DFT results

[r2SCAN meta-GGA] La2ScCrS6 (P21/c): average phonon frequency of the La atoms = 102 cm⁻¹, average phonon frequency of the Sc atoms = 214 cm⁻¹, average phonon frequency of the Cr atoms = 217 cm⁻¹, average phonon frequency of the S atoms = 230 cm⁻¹
[r²SCAN+U+rVV10] Ni2Ge(BO3)2 (R-3): distance to the convex hull = 237 meV/atom, calculated density = 4.59 g cm⁻³